Q: What does r²SCAN give for tetragonal RuCoSi (P4/nmm) ((001) biaxial strain, ε_∥ = +3%, ε_⊥ = 0)?
A: The DOS near E_F (about ±0.2 eV) is 0.814 states/eV per atom, the spin polarization near E_F is 0.33 % and the highest spin magnetic moment among all atomic sites is 1.069 μB.

Task: estimate the optB88-vdW result for a (110) film of Pd3In2Sb (film thickness ~12 Å, plane indexed on the ordered lattice, Ga replacing the outermost In atoms).
Answer: DOS near E_F (about ±0.2 eV) 0.468 states/eV per atom

Q: What does rev-vdW-DF2 give for monoclinic HfTaS3Se (Cm)?
A: The DOS near E_F (about ±0.2 eV) is 0.348 states/eV per atom.

Task: estimate the optB88-vdW result for monoclinic La3Cu2Sn4 (C2/m) (same cell size and shape as La3Au2Sn4).
Answer: DOS near E_F (about ±0.2 eV) 0.458 states/eV per atom